DFT results

Formula  Space group  Theory  Remark  Magnetic moment [μB per formula unit]
double perovskite Bi2NiMnO6  P21/c, monoclinic  DFT-r2SCAN  -  5.0
monoclinic Ti2WS8  P21/m, monoclinic  r2SCAN+rVV10  -  0.00
rhombohedral MgAl2Se4  R-3m, rhombohedral  DFT-r2SCAN  -  0.00
MgZnO2  R-3m  DFT-r2SCAN  -  0.00
rhombohedral YTiBr6  R3, rhombohedral  BEEF-vdW  another spin order may be lower  1.00
tetragonal Ba2Cu5P7  P-4m2, tetragonal  DFT-r2SCAN  -  0.00
monoclinic Ba7Sr8CrO16  C2/m, monoclinic  r2SCAN0  the magnetic order is undecided  4.00
trigonal TaWV2S8  P3m1, trigonal  r2SCAN+D3(BJ)  another spin order may be lower  2.54
triclinic Al11O15N  P1, triclinic  DFT-r2SCAN  -  0.00
trigonal SnReS2Se2  P3m1, trigonal  rev-vdW-DF2  another spin order may be lower  0.88
hexagonal MgB16N16  P-6m2, hexagonal  DFT-r2SCAN  -  0.00
monoclinic Ag2HgGeTe2Se2  C2, monoclinic  r2SCAN+rVV10  -  0.00
monoclinic Te2S3O13  C2, monoclinic  r2SCAN+rVV10  -  0.00
orthorhombic Bi4O4Se3  Amm2, orthorhombic  r2SCAN+rVV10  -  0.00
tetragonal Tl3Re2OCl10  I4/mmm, tetragonal  r2SCAN+rVV10  -  0.00
MnCu6Zn  C2/m  DFT-r2SCAN  -  0.00